Zr2ZnAl [Cmmm] by DFT (r2SCAN) -> electric field gradient (EFG) Vzz at zirconium nuclei 3.08 ×10²¹ V/m², EFG asymmetry parameter η at the Zr site 0.17, abs(CQ) for Zr 13.1 MHz, highest Zr NQR frequency 3.91 MHz, electric field gradient (EFG) Vzz at zinc nuclei -3.28 ×10²¹ V/m², EFG asymmetry parameter η at the Zn site 0.09